Calculated properties

Formula & Symmetry & Method & Result \\
\hline
Y2Ga5Al & I4/mmm & r²SCAN & imaginary dielectric function ε2 (interband only) at 3 eV 14; imaginary dielectric function ε2 (interband only) at 5 eV 6.8 \\
CaRhBi2 & Cmcm & r2SCAN+rVV10 & imaginary dielectric function ε2 (interband only) at 3 eV 15; imaginary dielectric function ε2 (interband only) at 5 eV 8.9 \\
TaNbPd2B2 & Amm2 & r²SCAN & imaginary dielectric function ε2 (interband only) at 3 eV 20; imaginary dielectric function ε2 (interband only) at 5 eV 9.8 \\
Cu3MgFe4O12 & Im-3 & r2SCAN+U & imaginary dielectric function ε2 (interband only) at 3 eV 6.9; imaginary dielectric function ε2 (interband only) at 5 eV 3.5 \\
MgPdAu & P6_3/mmc & r²SCAN & imaginary dielectric function ε2 (interband only) at 3 eV 7.7; imaginary dielectric function ε2 (interband only) at 5 eV 4.5 \\
La8Sb4AsSe3 & R-3m & r2SCAN+rVV10 & imaginary dielectric function ε2 (interband only) at 3 eV 8.4; imaginary dielectric function ε2 (interband only) at 5 eV 7.6 \\
Y2Pd3ZnGe4 & P-4m2 & r²SCAN & imaginary dielectric function ε2 (interband only) at 0.5 eV 60; imaginary dielectric function ε2 (interband only) at 0.75 eV 49; imaginary dielectric function ε2 (interband only) at 1 eV 26; imaginary dielectric function ε2 (interband only) at 1.25 eV 18; imaginary dielectric function ε2 (interband only) at 1.5 eV 17; imaginary dielectric function ε2 (interband only) at 2 eV 14 \\
W3Al & Cmcm & r²SCAN & imaginary dielectric function ε2 (interband only) at 3 eV 22; imaginary dielectric function ε2 (interband only) at 5 eV 14 \\
Lu2Ni2In & Cmmm & r²SCAN & imaginary dielectric function ε2 (interband only) at 0.5 eV 70; imaginary dielectric function ε2 (interband only) at 0.75 eV 45; imaginary dielectric function ε2 (interband only) at 1 eV 28; imaginary dielectric function ε2 (interband only) at 1.25 eV 22; imaginary dielectric function ε2 (interband only) at 1.5 eV 23; imaginary dielectric function ε2 (interband only) at 2 eV 14 \\
Au4SnSb & F-43m & r²SCAN & imaginary dielectric function ε2 (interband only) at 0.5 eV 92; imaginary dielectric function ε2 (interband only) at 0.75 eV 52; imaginary dielectric function ε2 (interband only) at 1 eV 34; imaginary dielectric function ε2 (interband only) at 1.25 eV 25; imaginary dielectric function ε2 (interband only) at 1.5 eV 23; imaginary dielectric function ε2 (interband only) at 2 eV 18 \\
Sc5Mg2Hf & I4/mmm & r²SCAN & imaginary dielectric function ε2 (interband only) at 0.5 eV 68; imaginary dielectric function ε2 (interband only) at 0.75 eV 53; imaginary dielectric function ε2 (interband only) at 1 eV 38; imaginary dielectric function ε2 (interband only) at 1.25 eV 26; imaginary dielectric function ε2 (interband only) at 1.5 eV 16; imaginary dielectric function ε2 (interband only) at 2 eV 20 \\
LaYGaAl & Amm2 & r²SCAN & imaginary dielectric function ε2 (interband only) at 0.5 eV 33; imaginary dielectric function ε2 (interband only) at 0.75 eV 35; imaginary dielectric function ε2 (interband only) at 1 eV 31; imaginary dielectric function ε2 (interband only) at 1.25 eV 23; imaginary dielectric function ε2 (interband only) at 1.5 eV 18; imaginary dielectric function ε2 (interband only) at 2 eV 16 \\
Laves phase CsBi2 & Fd-3m & r2SCAN+rVV10 & imaginary dielectric function ε2 (interband only) at 3 eV 2.0; imaginary dielectric function ε2 (interband only) at 5 eV 4.8 \\
LaPd3Ga4 & P4/mmm & r²SCAN & imaginary dielectric function ε2 (interband only) at 0.5 eV 76; imaginary dielectric function ε2 (interband only) at 0.75 eV 38; imaginary dielectric function ε2 (interband only) at 1 eV 31; imaginary dielectric function ε2 (interband only) at 1.25 eV 30; imaginary dielectric function ε2 (interband only) at 1.5 eV 23; imaginary dielectric function ε2 (interband only) at 2 eV 12 \\
TiCuAu2 & Pmmn & r²SCAN & imaginary dielectric function ε2 (interband only) at 3 eV 19; imaginary dielectric function ε2 (interband only) at 5 eV 7.3 \\
CaRhPdP2 & I-4m2 & r²SCAN & imaginary dielectric function ε2 (interband only) at 3 eV 9.8; imaginary dielectric function ε2 (interband only) at 5 eV 6.1 \\
iron & R-3m & r²SCAN & imaginary dielectric function ε2 (interband only) at 0.5 eV 50; imaginary dielectric function ε2 (interband only) at 0.75 eV 33; imaginary dielectric function ε2 (interband only) at 1 eV 19; imaginary dielectric function ε2 (interband only) at 1.25 eV 15; imaginary dielectric function ε2 (interband only) at 1.5 eV 17; imaginary dielectric function ε2 (interband only) at 2 eV 20 \\
Mg2Pd3Zn2 & Cmmm & r²SCAN & imaginary dielectric function ε2 (interband only) at 3 eV 7.9; imaginary dielectric function ε2 (interband only) at 5 eV 5.0 \\
LaCo4Cu & P-6m2 & r²SCAN & imaginary dielectric function ε2 (interband only) at 3 eV 12; imaginary dielectric function ε2 (interband only) at 5 eV 7.8 \\
BaAg & Pnma & r²SCAN & imaginary dielectric function ε2 (interband only) at 3 eV 5.1; imaginary dielectric function ε2 (interband only) at 5 eV 2.9 \\
Ca3Pd2Ga9 & Immm & r²SCAN & imaginary dielectric function ε2 (interband only) at 0.5 eV 39; imaginary dielectric function ε2 (interband only) at 0.75 eV 31; imaginary dielectric function ε2 (interband only) at 1 eV 34; imaginary dielectric function ε2 (interband only) at 1.25 eV 32; imaginary dielectric function ε2 (interband only) at 1.5 eV 33; imaginary dielectric function ε2 (interband only) at 2 eV 28 \\
La5Ru2Bi & I4/mcm & r²SCAN & imaginary dielectric function ε2 (interband only) at 3 eV 16; imaginary dielectric function ε2 (interband only) at 5 eV 7.8 \\
Ta3Ga2 & P4/mbm & r²SCAN & imaginary dielectric function ε2 (interband only) at 3 eV 15; imaginary dielectric function ε2 (interband only) at 5 eV 11 \\
HfNiSi3 & Cmmm & r²SCAN & imaginary dielectric function ε2 (interband only) at 0.5 eV 56; imaginary dielectric function ε2 (interband only) at 0.75 eV 37; imaginary dielectric function ε2 (interband only) at 1 eV 41; imaginary dielectric function ε2 (interband only) at 1.25 eV 35; imaginary dielectric function ε2 (interband only) at 1.5 eV 26; imaginary dielectric function ε2 (interband only) at 2 eV 21 \\